formula & symmetry & case & theory & remark & result & measured \\
\hline
V2Te3Se & C2/m & - & r²SCAN+rVV10 & - & local magnetic moment on Se -0.12 μ_B & - \\
ZrCoBi & F-43m & (111) surface, ending in Zr over Co, from the bulk band edges & hybrid DFT (HSE06) & - & surface ionization potential 3.94 eV & - \\
La$_2$MnRhSi$_4$ & Amm2 & - & hybrid DFT (HSE06) & - & calculated energy band gap 0.00 eV & - \\
ordered Cs$_{0.8}$K$_{0.2}$Br & I4/mmm & - & r²SCAN+rVV10 & - & energy offset between the first and second valence bands 0.00 eV & - \\
europium aluminum borate (EuAl$_3$(BO$_3$)$_4$) & C2 & (001)-oriented surface, outermost layer O, subsurface O and B, from the bulk band edges & hybrid DFT (HSE06) & - & surface electron affinity (EA) 5.13 eV & - \\
calcium nickel nitride (CaNiN) & P4$_2$/mmc & u: 5.6, double counting: fixed, bands: pbesol, kelvin: 600 & PBEsol+DMFT at 600 K with U = 5.6 eV and a fixed double counting, paramagnetic & - & DMFT spectral gap in the paramagnetic state 0.0 eV; m*/m$_{DFT}$ from DMFT 1.32; coefficient of the T-linear electronic heat capacity per formula unit in DMFT 4.5 mJ/(mol K²); maximum persistent local moment μ$_{loc}$ (one Cartesian component, paramagnetic DMFT) 0.16 μ_B; maximum root-mean-square z component of the instantaneous local moment in DMFT 1.07 μ_B & - \\
RbLiNbBr6 & P-31c & - & r²SCAN+rVV10 & - & effective DOS N$_v$ (T = 300 K) 8e+20 per cm³; valence-band separation E$_{v1}$ − E$_{v2}$ within the VBM spin channel 0.00 eV; absolute VBM↑–VBM↓ separation 1.85 eV & - \\
TaCuZn2 & P4/mmm & - & DFT (r2SCAN) & - & calculated band gap in the presence of spin-orbit coupling 0.00 eV & - \\
Sc$_3$NiZn$_2$ & P4/mmm & (110)-oriented surface, 9.1 Å film & hybrid DFT (HSE06) & - & calculated energy band gap 0.00 eV & - \\
NdCr$_2$Ge$_2$N & P4/mmm & - & DFT (r2SCAN) & - & mass density 7.20 g cm⁻³; formation energy ΔE$_{cp}$ relative to the most competing phases 41 meV/atom; N(E$_F$) 0.43 per eV per atom & - \\
TiNbGeC & P$\bar{6}$m2 & - & DFT (r2SCAN) & - & ε″ (interband, 3 eV) 15; ε″ (interband, 5 eV) 13 & - \\
MoOF$_2$ & Immm & - & r²SCAN+U+rVV10 & - & total magnetic moment per atom 0.00 μ_B/atom & - \\
Mn$_2$FeRh$_3$ & P4/mmm & - & DFT (r2SCAN) & - & real part of the relative permittivity at 633 nm 3.7; imaginary permittivity ε″ at 633 nm 26 & - \\
Rh5AuIn4 & P4/mmm & - & DFT (r2SCAN) & - & volume per atom 16.3 Å^3/atom & - \\
Ca$_3$Ni$_4$Ge$_4$ & I$\bar{4}$3m & - & DFT (r2SCAN) & - & Ni 3d orbital occupancy per atom 8.9; centroid of the occupied Ni 3d PDOS (E$_F$ = 0) -2.22 eV; Ge 4s orbital occupancy per atom 1.6; centroid of the occupied Ge 4s PDOS (E$_F$ = 0) -9.05 eV; Ge 4p orbital occupancy per atom 3.5; centroid of the occupied Ge 4p PDOS (E$_F$ = 0) -3.06 eV & - \\
Y$_7$Mg$_2$Co$_2$ & Imm2 & - & DFT (r2SCAN) & - & logarithmic volume derivative of the magnetic moment 1.65; bulk modulus (K) 43.7 GPa & - \\
Cr-doped Al at 600 K & - & - & DFT (r2SCAN) & - & grain-boundary segregation free energy ΔG$_{seg}$ -0.045 eV; GB segregation energy at the energetically preferred site -0.170 eV; volume change per solute atom -3.42 Å3 & - \\
Sn$_3$TeSe$_8$ & R$\bar{3}$m & antisite selenium on the tin sublattice (SeSn), in the growth that favours it most & r²SCAN+rVV10 with HSE06 band edges & further charges may be stable & E$_{form}$ (E$_F$ at midgap) 0.53 eV & - \\
CaPd$_2$P & Cmcm & - & DFT (r2SCAN) & - & volume per atom 17.6 Å^3/atom & - \\
Ni3Pt13Cu2 & P31m & - & DFT (r2SCAN) & - & mass density 18.28 g cm⁻³; formation energy ΔE$_{cp}$ relative to the most competing phases 25 meV/atom; E$_{coh}$ 5.41 eV/atom; N(E$_F$) 0.78 per eV per atom & - \\
S$_2$O$_5$F$_2$ & P$\bar{4}$2$_1$c & - & hybrid DFT (HSE06) & - & calculated direct band gap 8.07 eV; calculated band gap in the presence of spin-orbit coupling 8.07 eV & - \\
K$_3$Fe$_2$Cl$_9$ & P$\bar{3}$m1 & - & r²SCAN+U+rVV10 shifted to the HSE06 gap & - & refractive index extrapolated to infinite wavelength 1.91; electronic part of the relative permittivity (ε$_{el}$) 3.66; optical constant n at 589 nm 2.03; static electronic birefringence 0.016; optical birefringence at 589 nm 0.027; reciprocal dispersive power 7.9 & - \\
cubic perovskite barium ruthenate & - & - & DFT (r2SCAN) & - & bulk modulus 176 GPa & - \\
AgBi(SeO4)2 & I-4 & - & DFT (r2SCAN) & - & ε(0) 30.3 & - \\
aluminum tetraoxycarbide (Al$_4$CO$_4$) & Cmc2$_1$ & - & DFT (r2SCAN) & - & bulk modulus 138 GPa & - \\
Cr$_3$FeB$_2$ & Fmm2 & - & DFT (r2SCAN) & - & bulk modulus 249 GPa & - \\
manganese aluminum (MnAl) & Pnma & - & DFT (r2SCAN) & - & formation energy per atom -0.28 eV/atom & MnAl (phase not stated): formation enthalpy = -43.4 kJ/mol \\
Li3AlH6 & R-3 & at 300 K & DFT (r2SCAN) & - & a-axis lattice thermal conductivity 6.9 W/mK; b-axis lattice thermal conductivity 6.9 W/mK; lattice part of the thermal conductivity along c 7.0 W/mK & - \\
Rb$_3$CuTe$_2$ & R$\bar{3}$c & - & r²SCAN+rVV10 & - & energy offset between the first and second valence bands 0.00 eV & - \\
SrV3O7 & Pnma & neutral O vacancy, site 8d at 0.05 0.55 0.74, O-rich & r²SCAN+U & - & change in net magnetisation 0.0 μ_B & - \\
corundum-type indium oxide & - & +1.5% biaxial strain in the (11-20) plane & DFT (r2SCAN) & - & ε(0) 12.6 & - \\
MnRhPdGa & F$\bar{4}$3m & - & WC & - & DOS within ~0.2 eV of E$_F$ 0.567 states/eV per atom; average Fermi velocity 4.276 10⁵ m/s; DOS spin polarization near E$_F$ -25.76 %; maximum spin magnetic moment on a single atom 3.897 μ_B & - \\